At the LDA+SOC level, cubic CoSn in Pm-3m, No. 221 shows an electronic DOS in a window of about ±0.2 eV centered on the Fermi energy of 1.067 states/eV per atom, an average vF of 2.400 10⁵ m/s and a largest on-site spin moment of 0.541 μ_B. According to r2SCAN+rVV10, Pt2Mo-type VNi2 (+3% [001] uniaxial strain) has an electronic DOS in a window of about ±0.2 eV centered on the Fermi energy of 0.806 states/eV per atom, an average vF of 3.554 10⁵ m/s, a total energy per atom referenced to zero strain of 7.932 meV per atom and a uniaxial normal stress (compression negative) of 7.443 GPa. At the r2SCAN level, rhombohedral MgHf2Pt4Zn in R-3m, No. 166 (+2.4% [0001] uniaxial strain) shows an electronic DOS in a window of about ±0.2 eV centered on the Fermi energy of 0.462 states/eV per atom, a total energy per atom referenced to zero strain of 3.647 meV per atom and a uniaxial normal stress (compression negative) of 2.718 GPa. According to PBEsol, tetragonal Y5CSe4 in I4/m, No. 87 has an electronic DOS in a window of about ±0.2 eV centered on the Fermi energy of 0.432 states/eV per atom, a Hill-averaged shear modulus GH of 50.44 GPa, a Young's modulus E in the Hill approximation of 126.8 GPa, a νH of 0.257, an isotropic aggregate VP of 5.112 km/s and a transverse wave speed cT in a polycrystalline solid of 2.925 km/s. At the r2SCAN+SOC level, cubic ZrNi4Ag in F-43m, No. 216 (-1.2% (001) biaxial strain) shows an electronic DOS in a window of about ±0.2 eV centered on the Fermi energy of 0.611 states/eV per atom, a total energy per atom referenced to zero strain of 3.650 meV per atom and a mean in-plane stress σ∥ (positive = tensile) of -3.861 GPa. According to PBEsol, cubic SrMoF6 in Fm-3m, No. 225 has an electronic DOS in a window of about ±0.2 eV centered on the Fermi energy of 0.960 states/eV per atom, a DOS spin polarization near EF of 100 %, a Hill-averaged shear modulus GH of 18.57 GPa, a Young's modulus E in the Hill approximation of 49.82 GPa, a C11 of 137.1 GPa and a C12 of 10.07 GPa. According to PBEsol, cubic W3Sn in Pm-3n, No. 223 has an electronic DOS in a window of about ±0.2 eV centered on the Fermi energy of 0.489 states/eV per atom, a Hill-averaged shear modulus GH of 117.0 GPa, a Young's modulus E in the Hill approximation of 305.7 GPa, a C11 of 488.6 GPa, a C12 of 150.3 GPa and a C44 of 91.11 GPa. At the LDA level, rhombohedral Pb5GeSn4 in R3m, No. 160 shows an electronic DOS in a window of about ±0.2 eV centered on the Fermi energy of 0.204 states/eV per atom. At the HSE03 level, tetragonal Ta5Ru in P4/mmm, No. 123 shows an electronic DOS in a window of about ±0.2 eV centered on the Fermi energy of 0.612 states/eV per atom. At the r2SCAN level, orthorhombic Ga5PBi3Sb in Imm2, No. 44 shows an electronic DOS in a window of about ±0.2 eV centered on the Fermi energy of 0.051 states/eV per atom. At the PBEsol level, monoclinic Ce3Co2Zn2 in C2/m, No. 12 shows an electronic DOS in a window of about ±0.2 eV centered on the Fermi energy of 1.758 states/eV per atom. According to LDA, cubic CrAl in Pm-3m, No. 221 (remark: not the ground state) has an electronic DOS in a window of about ±0.2 eV centered on the Fermi energy of 0.501 states/eV per atom, an average vF of 3.882 10⁵ m/s, a DOS spin polarization near EF of -29.16 % and a largest on-site spin moment of 2.675 μ_B. At the HSE06 level, tetragonal Tl2At3 in I4_1/amd, No. 141 (remark: doubtful: the k-mesh, or the interpolation on it, may be too coarse) shows an electronic DOS in a window of about ±0.2 eV centered on the Fermi energy of 0.099 states/eV per atom. According to LDA, cubic Ca2PdPt in Fm-3m, No. 225 has an electronic DOS in a window of about ±0.2 eV centered on the Fermi energy of 0.225 states/eV per atom. According to LDA, rhombohedral Ti2NSb in R3m, No. 160 has an electronic DOS in a window of about ±0.2 eV centered on the Fermi energy of 0.497 states/eV per atom and an average vF of 4.708 10⁵ m/s. At the LDA level, tetragonal Nb2Co in I4/mmm, No. 139 shows an electronic DOS in a window of about ±0.2 eV centered on the Fermi energy of 1.090 states/eV per atom, an average vF of 2.645 10⁵ m/s, a DOS spin polarization near EF of -4.52 % and a largest on-site spin moment of 0.252 μ_B. According to TM, 1T-NbSe2 (shear strain of +4.5% between the [0001] and [11-20] directions) has an electronic DOS in a window of about ±0.2 eV centered on the Fermi energy of 0.606 states/eV per atom and an average vF of 4.540 10⁵ m/s. At the PBEsol level, hexagonal TaB2 (+1.2% [11-20] uniaxial strain) shows an electronic DOS in a window of about ±0.2 eV centered on the Fermi energy of 0.327 states/eV per atom, an average vF of 8.773 10⁵ m/s, a total energy per atom referenced to zero strain of 2.064 meV per atom and a uniaxial normal stress (compression negative) of 5.959 GPa. According to PBEsol, orthorhombic HfMoCN in Pmn2_1, No. 31 has an electronic DOS in a window of about ±0.2 eV centered on the Fermi energy of 0.502 states/eV per atom, a Hill-averaged shear modulus GH of 162.0 GPa, a Young's modulus E in the Hill approximation of 407.2 GPa, a νH of 0.257, an isotropic aggregate VP of 6.669 km/s and a transverse wave speed cT in a polycrystalline solid of 3.815 km/s. According to LDA, WRuSi2 in P-6m2 has an electronic DOS in a window of about ±0.2 eV centered on the Fermi energy of 0.465 states/eV per atom and an average vF of 4.021 10⁵ m/s. According to HSE06, the (001) surface of Mg4In5Ga in P-1 (13.5 Å film) (remark: doubtful) has an electronic DOS in a window of about ±0.2 eV centered on the Fermi energy of 0.316 states/eV per atom. According to TPSS, cubic Rh7Al in Fm-3m, No. 225 (-1.5% (001) biaxial strain) has an electronic DOS in a window of about ±0.2 eV centered on the Fermi energy of 0.969 states/eV per atom. At the rSCAN level, NbSi2 in Cmcm (-1.2% biaxial strain in the (001) plane) shows an electronic DOS in a window of about ±0.2 eV centered on the Fermi energy of 0.374 states/eV per atom. According to mBEEF, WAs in P63/mmc has an electronic DOS in a window of about ±0.2 eV centered on the Fermi energy of 0.641 states/eV per atom. According to N12, CdZnS2 in P4/mmm has an electronic DOS in a window of about ±0.2 eV centered on the Fermi energy of 0.177 states/eV per atom, an average vF of 2.829 10⁵ m/s, a Hill-averaged shear modulus GH of 38.48 GPa, a Young's modulus E in the Hill approximation of 100.2 GPa, a C11 of 137.2 GPa and a C12 of 52.56 GPa. According to vdW-DF-cx, MgIn2 in I4/mmm has an electronic DOS in a window of about ±0.2 eV centered on the Fermi energy of 0.442 states/eV per atom and an average vF of 11.11 10⁵ m/s. According to HSE06, trigonal Y3SbBi2 in P-3m1, No. 164 has an electronic DOS in a window of about ±0.2 eV centered on the Fermi energy of 0.098 states/eV per atom. At the GFN1-xTB (tight binding) level, monoclinic AgBrCl in P2_1/m, No. 11 (+2% [010] uniaxial strain) (remark: doubtful: it relaxed to a cell whose proportions differ from the given one's by over 8%) shows an electronic DOS in a window of about ±0.2 eV centered on the Fermi energy of 0.790 states/eV per atom, a total energy per atom referenced to zero strain of 1.785 meV per atom and a uniaxial normal stress (compression negative) of 0.937 GPa. At the HSE06 level, monoclinic TiW2NiSi4 in Pm, No. 6 (+2.4% [010] uniaxial strain) shows an electronic DOS in a window of about ±0.2 eV centered on the Fermi energy of 0.495 states/eV per atom. At the PBEsol level, tetragonal ScRuCo2C in P4/mmm, No. 123 (+1% (001) biaxial strain) shows an electronic DOS in a window of about ±0.2 eV centered on the Fermi energy of 0.417 states/eV per atom, a DOS spin polarization near EF of -41.29 %, a largest on-site spin moment of 0.532 μ_B, a total energy per atom referenced to zero strain of 3.500 meV per atom and a mean in-plane stress σ∥ (positive = tensile) of 4.793 GPa. According to r2SCAN+SOC, orthorhombic In4AuSb5 in Imm2, No. 44 has an electronic DOS in a window of about ±0.2 eV centered on the Fermi energy of 0.445 states/eV per atom. According to rev-vdW-DF2, tetragonal TaPt2 in I4/mmm, No. 139 has an electronic DOS in a window of about ±0.2 eV centered on the Fermi energy of 0.416 states/eV per atom and an average vF of 5.121 10⁵ m/s.